1. Ti8V (I4/mmm): r2SCAN-L DOS within ~0.2 eV of EF 2.058 states/eV per atom
2. cobalt disilicide (CoSi2) (C2/m): OFR2 DOS within ~0.2 eV of EF 0.413 states/eV per atom, energy per atom referenced to the I4/mcm structure -25.71 meV atom⁻¹
3. NiY5Se4 (I4/m), +1.6% (001) biaxial strain: HISS DOS within ~0.2 eV of EF 0.580 states/eV per atom, strain-induced change in total energy 6.010 meV atom⁻¹, average in-plane stress (σxx + σyy)/2 (tensile > 0) 2.356 GPa
4. InPt2 (P6_3/mmc), at 5 GPa: vdW-DF3-opt2 DOS within ~0.2 eV of EF 0.286 states/eV per atom
5. HfScS (P4/nmm): GGA-PBEsol DOS within ~0.2 eV of EF 0.564 states/eV per atom, Voigt–Reuss–Hill shear modulus 48.11 GPa, Young's modulus (Voigt–Reuss–Hill average) 124.4 GPa, elastic constant C11 163.1 GPa, elastic constant C12 103.3 GPa, elastic constant C13 70.75 GPa
6. MoWSiGe3 (Cm), -1% uniaxial deformation along [100]: r²SCAN DOS within ~0.2 eV of EF 0.122 states/eV per atom, strain-induced change in total energy 1.859 meV atom⁻¹, uniaxial stress (tension positive) -4.146 GPa
7. GaCo3Sc2 (R-3m), -1% uniaxial deformation along [1-100]: TASK DOS within ~0.2 eV of EF 1.141 states/eV per atom
8. ZnCu2Si2 (C2/m): r²SCAN DOS within ~0.2 eV of EF 0.281 states/eV per atom
9. MoNiP2 (P6_3/mmc): vdW-DF2 DOS within ~0.2 eV of EF 0.367 states/eV per atom
10. SnNb4C2S (P-6m2): HISS DOS within ~0.2 eV of EF 0.325 states/eV per atom
11. CoMn2Si (F-43m), keeping the Mn2CoZn lattice: r²SCAN DOS within ~0.2 eV of EF 0.625 states/eV per atom, mean carrier speed at the Fermi energy 3.558 10⁵ m/s, spin polarization P close to the Fermi level -42.77 %, highest spin moment of any atom 3.710 Bohr magnetons
12. Sn2CuBa (Cmcm): r²SCAN DOS within ~0.2 eV of EF 0.403 states/eV per atom, Voigt–Reuss–Hill shear modulus 30.39 GPa, Young's modulus (Voigt–Reuss–Hill average) 76.01 GPa, Hill-averaged Poisson ratio 0.251, vL (polycrystal) 3.706 km/s, aggregate shear-wave velocity VS 2.138 km/s
13. Ni7Co3 (Amm2), +2% uniaxial deformation along [100]: LDA DOS within ~0.2 eV of EF 1.312 states/eV per atom, spin polarization P close to the Fermi level -75.17 %, highest spin moment of any atom 1.611 Bohr magnetons
14. SnTiSSe3 (Cm), +2% (100) biaxial strain: r²SCAN DOS within ~0.2 eV of EF 0.231 states/eV per atom
15. NbNiGe (P4/nmm), on the lattice of ZrNiGe: WC DOS within ~0.2 eV of EF 0.872 states/eV per atom
16. TiZn2Al5 (C2/m), -1% biaxial strain in the (010) plane: HSEsol DOS within ~0.2 eV of EF 0.240 states/eV per atom, strain-induced change in total energy 1.885 meV atom⁻¹, average in-plane stress (σxx + σyy)/2 (tensile > 0) -1.974 GPa
17. hexagonal SnNi3: LDA DOS within ~0.2 eV of EF 0.551 states/eV per atom
18. Pb4Ni3 (C2/m): LDA DOS within ~0.2 eV of EF 0.578 states/eV per atom
19. Au5Ba2Sb2As (P-4m2): r²SCAN (remark: doubtful) DOS within ~0.2 eV of EF 0.267 states/eV per atom
20. GaAg2Ca3 (P4/mmm): HISS DOS within ~0.2 eV of EF 0.530 states/eV per atom
21. Sn2Co2Si (P-3m1): r²SCAN DOS within ~0.2 eV of EF 0.601 states/eV per atom, ħω_p (directional average) 4.931 eV, in-plane Drude plasma frequency 5.417 eV, ρ0λ averaged over transport directions 11.54 10⁻¹⁶ Ω m², basal-plane resistivity scaling figure of merit (ρ0λ) 9.810 10⁻¹⁶ Ω m²
22. BiZnTa (I4/mmm): mBEEF DOS within ~0.2 eV of EF 0.331 states/eV per atom
23. Ir5MoTi4(101) (P4/mmm), film 8.5 angstroms in thickness: r2SCAN+SOC DOS within ~0.2 eV of EF 0.794 states/eV per atom
24. Ga2Ir2YMg (P-3m1): GGA-PBEsol DOS within ~0.2 eV of EF 0.298 states/eV per atom, Voigt–Reuss–Hill shear modulus 58.39 GPa, Young's modulus (Voigt–Reuss–Hill average) 150.5 GPa, elastic constant C11 247.6 GPa, elastic constant C12 105.9 GPa, elastic constant C13 74.47 GPa